{"formula": "tetragonal MgInGaTe4", "sg": "I-4", "xc": "r2SCAN+rVV10 shifted to the HSE06 gap", "long-wavelength index of refraction": 2.80, "optical dielectric constant": 7.84, "refractive index at 589 nm": 3.28, "optical birefringence (λ → ∞)": 0.023, "Δn at 589 nm": 0.043, "E_onset (direct absorption, α = 1/μm) [eV]": 2.18}
{"formula": "rhombohedral KPuO2", "sg": "R-3m", "xc": "r2SCAN shifted to the HSE06 gap", "long-wavelength index of refraction": 2.19, "optical dielectric constant": 4.79, "refractive index at 589 nm": 2.78, "optical birefringence (λ → ∞)": 0.395, "Δn at 589 nm": 1.481, "E_onset (direct absorption, α = 1/μm) [eV]": 1.75}
{"formula": "tetragonal Na2IrF6", "sg": "P4_2/mnm", "xc": "r2SCAN shifted to the HSE06 gap", "long-wavelength index of refraction": 1.52, "optical dielectric constant": 2.32, "refractive index at 589 nm": 1.57, "optical birefringence (λ → ∞)": 0.025, "Δn at 589 nm": 0.046, "E_onset (direct absorption, α = 1/μm) [eV]": 2.21}
{"formula": "wurtzite-stannite Cu2MnGeSe4", "xc": "r2SCAN shifted to the HSE06 gap", "long-wavelength index of refraction": 2.92, "optical dielectric constant": 8.54, "refractive index at 589 nm": 3.18, "optical birefringence (λ → ∞)": 0.141, "Δn at 589 nm": 0.458, "E_onset (direct absorption, α = 1/μm) [eV]": 1.39}
{"formula": "monoclinic HgNbBr6", "sg": "C2/m", "xc": "r2SCAN+rVV10 shifted to the HSE06 gap", "long-wavelength index of refraction": 2.44, "optical dielectric constant": 5.98, "optical birefringence (λ → ∞)": 0.657, "Δn at 589 nm": 4.914, "E_onset (direct absorption, α = 1/μm) [eV]": 2.04, "calculated absorption onset relative to the band gap [eV]": 0.11}
{"formula": "Tl2Ti4O9", "sg": "C2/m", "xc": "r2SCAN shifted to the HSE06 gap", "long-wavelength index of refraction": 2.25, "optical dielectric constant": 5.06, "refractive index at 589 nm": 2.33, "optical birefringence (λ → ∞)": 0.101, "Δn at 589 nm": 0.109, "Abbe's number": 20}
{"formula": "inverse spinel NiFe2O4", "sg": "Imma", "xc": "r2SCAN+U shifted to the HSE06 gap", "long-wavelength index of refraction": 2.26, "optical dielectric constant": 5.10, "refractive index at 589 nm": 2.39, "optical birefringence (λ → ∞)": 0.070, "Δn at 589 nm": 0.095, "Abbe's number": 12, "measured": "NiFe2O4 (spinel, Fd-3m): electronic permittivity = 7 (at 5000 nm, real part at about 5 um, above lattice modes, infrared optical constants); NiFe2O4 (trevorite, Fd-3m): refractive index = 2.3 (at 589 nm)"}
{"formula": "rhombohedral LaAu3F12", "sg": "R-3c", "xc": "r2SCAN shifted to the HSE06 gap", "long-wavelength index of refraction": 1.63, "optical dielectric constant": 2.67, "refractive index at 589 nm": 1.66, "optical birefringence (λ → ∞)": 0.146, "Δn at 589 nm": 0.158, "Abbe's number": 41}
{"formula": "rhombohedral CdS", "sg": "R3m", "xc": "r2SCAN+rVV10 shifted to the HSE06 gap", "long-wavelength index of refraction": 2.29, "optical dielectric constant": 5.22, "refractive index at 589 nm": 2.48, "optical birefringence (λ → ∞)": 0.006, "Δn at 589 nm": 0.002, "E_onset (direct absorption, α = 1/μm) [eV]": 2.24, "measured": "CdS (P63mc): refractive index = 2.6 (at 500 nm, 298 K), size of the birefringence = 0.014 (single crystal, at 550 nm); CdS (wurtzite, P63mc): electronic permittivity = 5.31"}
{"formula": "Na3NpZr2N6", "sg": "C2/m", "xc": "r2SCAN shifted to the HSE06 gap", "long-wavelength index of refraction": 2.66, "optical dielectric constant": 7.07, "refractive index at 589 nm": 3.07, "optical birefringence (λ → ∞)": 0.595, "Δn at 589 nm": 0.728, "E_onset (direct absorption, α = 1/μm) [eV]": 2.06}
{"formula": "orthorhombic BaLaCuSe3", "sg": "Pnma", "xc": "r2SCAN+rVV10 shifted to the HSE06 gap", "long-wavelength index of refraction": 2.66, "optical dielectric constant": 7.09, "refractive index at 589 nm": 2.97, "optical birefringence (λ → ∞)": 0.024, "Δn at 589 nm": 0.102, "E_onset (direct absorption, α = 1/μm) [eV]": 1.94}
{"formula": "triclinic TaSeO5", "sg": "P1", "xc": "r2SCAN shifted to the HSE06 gap", "long-wavelength index of refraction": 1.87, "optical dielectric constant": 3.50, "refractive index at 589 nm": 1.91, "optical birefringence (λ → ∞)": 0.099, "Δn at 589 nm": 0.112, "Abbe's number": 31}
{"formula": "orthorhombic Cs2CuCl3F", "sg": "Immm", "xc": "r2SCAN+rVV10 shifted to the HSE06 gap", "long-wavelength index of refraction": 1.82, "optical dielectric constant": 3.32, "refractive index at 589 nm": 1.94, "optical birefringence (λ → ∞)": 0.464, "Δn at 589 nm": 0.704, "E_onset (direct absorption, α = 1/μm) [eV]": 3.01}
{"formula": "trigonal LiPdIrF6", "sg": "P-31c", "xc": "r2SCAN shifted to the HSE06 gap", "long-wavelength index of refraction": 2.00, "optical dielectric constant": 3.99, "refractive index at 589 nm": 2.44, "optical birefringence (λ → ∞)": 0.039, "Δn at 589 nm": 0.113, "E_onset (direct absorption, α = 1/μm) [eV]": 2.54}
{"formula": "cubic Cs2CdVBr6", "sg": "Fm-3m", "xc": "r2SCAN+U+rVV10 shifted to the HSE06 gap", "long-wavelength index of refraction": 1.89, "optical dielectric constant": 3.58, "refractive index at 589 nm": 1.94, "E_onset (direct absorption, α = 1/μm) [eV]": 3.92, "calculated absorption onset relative to the band gap [eV]": 1.53, "E_onset (direct absorption, α = 10/μm) [eV]": 4.38}
{"formula": "monoclinic La2TiVO6", "sg": "P2_1/c", "xc": "r2SCAN+U shifted to the HSE06 gap", "long-wavelength index of refraction": 2.51, "optical dielectric constant": 6.31, "refractive index at 589 nm": 3.99, "optical birefringence (λ → ∞)": 0.019, "Δn at 589 nm": 0.317, "E_onset (direct absorption, α = 1/μm) [eV]": 1.90}
{"formula": "orthorhombic Rb2MgIBr3", "sg": "Immm", "xc": "r2SCAN+rVV10 shifted to the HSE06 gap", "long-wavelength index of refraction": 1.74, "optical dielectric constant": 3.02, "refractive index at 589 nm": 1.77, "optical birefringence (λ → ∞)": 0.027, "Δn at 589 nm": 0.032, "Abbe's number": 31}
{"formula": "monoclinic Tl2Cd2UO6", "sg": "C2/m", "xc": "r2SCAN shifted to the HSE06 gap", "long-wavelength index of refraction": 2.20, "optical dielectric constant": 4.84, "refractive index at 589 nm": 2.29, "optical birefringence (λ → ∞)": 0.056, "Δn at 589 nm": 0.067, "Abbe's number": 17}
{"formula": "triclinic RhS2O6F2", "sg": "P-1", "xc": "r2SCAN+rVV10 shifted to the HSE06 gap", "long-wavelength index of refraction": 1.65, "optical dielectric constant": 2.73, "refractive index at 589 nm": 1.67, "optical birefringence (λ → ∞)": 0.121, "Δn at 589 nm": 0.136, "Abbe's number": 41}
{"formula": "Na2YPuO6", "sg": "R3", "xc": "r2SCAN shifted to the HSE06 gap", "long-wavelength index of refraction": 2.12, "optical dielectric constant": 4.51, "refractive index at 589 nm": 2.25, "optical birefringence (λ → ∞)": 0.000, "Δn at 589 nm": 0.001, "Abbe's number": 11}
{"formula": "triclinic C10H9CuN3O6PV", "sg": "P-1", "xc": "r2SCAN+rVV10 shifted to the HSE06 gap", "long-wavelength index of refraction": 1.86, "optical dielectric constant": 3.46, "refractive index at 589 nm": 1.92, "optical birefringence (λ → ∞)": 0.353, "Δn at 589 nm": 0.398, "Abbe's number": 20}
{"formula": "RbSbSe2", "sg": "P-1", "xc": "r2SCAN+rVV10 shifted to the HSE06 gap", "long-wavelength index of refraction": 2.60, "optical dielectric constant": 6.74, "refractive index at 589 nm": 2.98, "optical birefringence (λ → ∞)": 0.556, "Δn at 589 nm": 0.909, "E_onset (direct absorption, α = 1/μm) [eV]": 2.35}
{"formula": "V2Te2O9", "sg": "P21/c", "xc": "r2SCAN shifted to the HSE06 gap", "long-wavelength index of refraction": 2.24, "optical dielectric constant": 5.03, "refractive index at 589 nm": 2.35, "optical birefringence (λ → ∞)": 0.144, "Δn at 589 nm": 0.164, "Abbe's number": 15}
{"formula": "tetragonal NaNbO3", "sg": "P4/mbm", "xc": "r2SCAN shifted to the HSE06 gap", "long-wavelength index of refraction": 2.22, "optical dielectric constant": 4.95, "refractive index at 589 nm": 2.33, "optical birefringence (λ → ∞)": 0.009, "Δn at 589 nm": 0.010, "Abbe's number": 15}